Calculated properties

According to GAM, PbCd4Se5 in Imm2 has a unit cell volume of 671.9 Å³, a number of formula units Z of 2 and a volume per atom of 33.60 Å³.
According to PBE+D3(BJ), monoclinic BiS2 (bismuth disulfide) in C2/m, no. 12 has a cell volume V of 557.1 Å³, a number of formula units Z of 8 and a volume per atom of 23.21 Å³.
According to DFT (PBEsol), tetragonal Na2Li2SSe in P4mm, no. 99 has a unit-cell volume of 110.4 Å³ and a number of formula units Z of 1.
According to r2SCAN meta-GGA, monoclinic GeAl2S4 in C2/m, no. 12 has a volume of the conventional unit cell (Z = 2) of 267.3 Å³.